DFT results

NbV3C2As2 (space group P3m1) by r2SCAN meta-GGA → average volume per atom 12.4 Å^3/atom
OsZnBa2O6 (space group Fm-3m, no. 225) by HSE06 hybrid DFT → calculated Eg (direct) 1.16 eV
Pd3NbMg2 (space group P4/mmm, no. 123) by r2SCAN meta-GGA → orbital-resolved DOS at EF for Nb 4d (eV⁻¹ per Nb atom) 1.10, orbital-resolved DOS at EF for Pd 4d (eV⁻¹ per Pd atom) 0.16
Ir3La6Sb (space group P2_1/m, no. 11) by r2SCAN meta-GGA → principal component of the electric field gradient at the antimony site 5.33 ×10²¹ V/m², Sb quadrupolar asymmetry parameter ηQ 0.50, Sb quadrupolar coupling constant CQ (absolute value) 69.9 MHz, highest Sb NQR frequency 20.1 MHz
K2ScBO4 (space group I-4) by optPBE-vdW → heat of formation -2.62 eV/atom
Zn3NbTi2 (space group P4/mmm, no. 123) by r2SCAN meta-GGA → Bader partial charge averaged over Ti sites 1.02 e, Bader partial charge averaged over Nb sites 0.58 e, Bader partial charge averaged over Zn sites -0.87 e
Co4HoB (space group P6/mmm, no. 191) by r2SCAN meta-GGA (remark: metallic, and in good metals electrons carry most of the heat) → bulk/shear modulus ratio 2.19, longitudinal wave velocity 5.41 km s⁻¹, vt 2.88 km s⁻¹, average sound velocity 3.22 km s⁻¹, θ_Debye 417 K, κL,min 1.2 W m⁻¹ K⁻¹
TlNa4I5(001) surface (space group Immm, no. 71), 11.5 Å thin film by r²SCAN+rVV10 → surface IP 5.13 eV
NiSbO3 (space group R-3, no. 148), start: HSE06 by spin-polarised G0W0@HSE06 (with r²SCAN+U's spin-orbit coupling added) → G0W0(HSE06) quasiparticle gap including SOC 1.68 eV, conduction band edge spin splitting (HSE06+G0W0 with SOC) 0.00 eV, HSE06+G0W0+SOC energy of the lowest empty d level relative to the conduction band minimum 2.32 eV
Ba2B4Se13 (space group P21/c), Ba vacancy, site 4e at 0.1 0.1 0.22, in the growth that favours it most by r²SCAN with HSE06 band edges → charge-state -2 formation energy (EF at the VB maximum) 2.52 eV
Ca2Rb3Br3Cl4 (space group Immm, no. 71) by r²SCAN+rVV10 → mean Rb Bader volume 31.1 Å3, mean Ca Bader volume 12.7 Å3, mean Br Bader volume 40.8 Å3, mean Cl Bader volume 38.2 Å3
Ga12RhU4 (space group Im-3m, no. 229) by r2SCAN meta-GGA → number of electrons in occupied 4s states per Ga atom 1.0, normalized first moment of the occupied Ga 4s projected density of states about EF -6.26 eV, number of electrons in occupied 4p states per Ga atom 1.8, normalized first moment of the occupied Ga 4p projected density of states about EF -3.12 eV
RhCu3O6 (space group R3, no. 146) by r2SCAN meta-GGA → Curie point 324 K, TMF 424 K, paramagnetic Curie–Weiss temperature -104 K, magnon band width 222 meV
ZnAuNi2 (space group I4/mmm, no. 139) by r2SCAN meta-GGA → heat of formation -0.08 eV/atom
In2Pd4MgSc (space group R-3m, no. 166) by r2SCAN meta-GGA → orbital-resolved DOS at EF for Sc 3d (eV⁻¹ per Sc atom) 0.49, orbital-resolved DOS at EF for Pd 4d (eV⁻¹ per Pd atom) 0.17, orbital-resolved DOS at EF for In 5s (eV⁻¹ per In atom) 0.055, orbital-resolved DOS at EF for In 5p (eV⁻¹ per In atom) 0.45
AlBa2SbO6 (space group Fm-3m, no. 225) by r²SCAN + spin-orbit coupling → VB split-off energy 0.018 eV, SOC-induced valence-band spin splitting 0.00 meV, VB spin-splitting coefficient α 0.00 eV Å, spin splitting ΔCB 0.00 meV, spin-splitting parameter α of the conduction band 0.00 eV Å
LaRhAu2 (space group C2/c) by r2SCAN meta-GGA → CIELAB lightness L* 75, color coordinate a* -2, color parameter b* 1, C* value in CIELAB color space 2
CsAuHgSe2 (space group Cmme) by PET-OMat-S (machine-learned potential) → heat of formation -0.57 eV/atom
AlGa2Cu3 (space group P4/mmm, no. 123) by r²SCAN-L → DOS within ~0.2 eV of EF 0.266 states/eV per atom
Ir2Y7Te2 (space group Imm2, no. 44) by r2SCAN meta-GGA → CIELAB lightness L* 68, color coordinate a* 6, color parameter b* 4, C* value in CIELAB color space 7
MnBa2As2 (space group Ibam, no. 72) by r²SCAN+rVV10 and PBEsol+U → highest polar LO phonon frequency 221 cm-1
Gd2MoTiO7 (space group I4_1/a, no. 88), disordered solid solution by r²SCAN+U → mixing energy per atom (ΔE_mix) 6.5 meV/atom, Ω (regular solution model) 0.144 eV per shared site, volumetric mass density 6.96 g/cc, relative volume deviation from Vegard's law 0.1 %
InCu2Se2S (space group Cc, no. 9) by r2SCAN meta-GGA → plasma energy ħω_p 2.65 eV, rms Fermi velocity ⟨v_F²⟩^(1/2) 3.51 ×10⁵ m/s, electrical resistivity times electron MFP 26.0 ×10⁻¹⁶ Ω m², lowest Drude plasma frequency 2.30 eV, highest plasma frequency ωp in any direction 2.98 eV, best-axis ρλ 20.3 ×10⁻¹⁶ Ω m²
FeCoSr2O6 (space group Cmmm, no. 65) by r²SCAN+U → product of resistivity and electron mean free path along the least favourable axis 38.9 ×10⁻¹⁶ Ω m², spin polarisation of the current 98 %